Computed values

YCuSnSe3 [No. 11] was studied in r²SCAN, where its unit cell volume equals 295.7 Å³ and its number of formula units Z equals 2.
Within GGA-PBEsol, Zn3Cu2O5 [No. 71] is found to have a unit cell volume of 199.8 Å³ and a number of formula units Z of 2.
cubic ZrO2 was studied in r²SCAN, where its unit cell volume equals 132.0 Å³ and its number of formula units Z equals 4.
Within GGA-PBEsol, Mg3Ag2P2S [No. 123] is found to have a unit cell volume (8 atoms) of 140.9 Å³ and a volume per atom of 17.61 Å³.
Within MACE-MPA-0 (machine-learned potential), PtMn3 [No. 221] (remark: not the ground state) is found to have a unit cell volume of 53.91 Å³ and a number of formula units Z of 1.
Within PET-OMat-S+D3(BJ) (machine-learned potential), MgSc2GeN4 [I-42m] is found to have a unit cell volume (Z = 2) of 210.4 Å³.
BaAlInPo4 [P4222] was studied in r²SCAN, where its unit cell volume (14 atoms) equals 557.6 Å³.
hcp Mg [P63/mmc] was studied in LAK, where its unit cell volume (2 atoms) equals 44.53 Å³.
Within GGA-PBE, Cs2LiGdCl6 elpasolite is found to have a unit cell volume (40 atoms) of 1215 Å³.
AgBiF4 [I41md] was studied in GGA-PBEsol, where its unit cell volume equals 435.6 Å³ and its number of formula units Z equals 4.
LaMgZn2 [Amm2] was studied in GGA-PBEsol, where its unit cell volume equals 180.4 Å³ and its number of atoms in the cell equals 8.
TlBiF4 [No. 166] was studied in GGA-PBEsol (remark: doubtful: two programs disagree under PBEsol), where its unit cell volume (hexagonal axes, 18 atoms) equals 327.3 Å³.
K3Ca2PaTe6 [No. 12] was studied in r²SCAN+rVV10, where its unit cell volume equals 859.9 Å³, its number of formula units Z equals 2 and its volume per atom equals 35.83 Å³.
Within HSE, TlAlW2O8 [P-3m1] is found to have a unit cell volume (Z = 1) of 207.5 Å³.
Ba4SiP4 [No. 114] was studied in LAK, where its unit cell volume equals 594.9 Å³ and its number of atoms in the cell equals 18.
Within HSE, Sn2GeSi [No. 12] is found to have a unit cell volume of 441.0 Å³ and a number of formula units Z of 4.
Sr2Ca2SnPb3Te8 [No. 12] was studied in r²SCAN, where its unit cell volume equals 1121 Å³ and its number of formula units Z equals 2.
Mn5Ga3Ge2 [Cmcm] was studied in r²SCAN, where its unit cell volume equals 611.2 Å³ and its number of atoms in the cell equals 40.
Within HSE03, Ti4RuPd [No. 123] is found to have a unit cell volume (6 atoms) of 92.52 Å³ and a volume per atom of 15.42 Å³.
VCuAs [No. 129] was studied in GGA-PBEsol, where its unit cell volume (Z = 2) equals 83.19 Å³.
Within GGA-PBEsol, CsLi2N [No. 1] is found to have a unit cell volume (4 atoms) of 81.68 Å³.
Hf4RhAu [No. 123] was studied in HSEsol, where its unit cell volume equals 114.8 Å³ and its number of formula units Z equals 1.
Within GGA-PBEsol, Ir4InAlB4 [C2/m] is found to have a unit cell volume of 235.3 Å³ and a number of atoms in the cell of 20.
Mg2ZnN2 [No. 12] was studied in GGA-PBEsol, where its unit cell volume equals 263.8 Å³ and its number of formula units Z equals 4.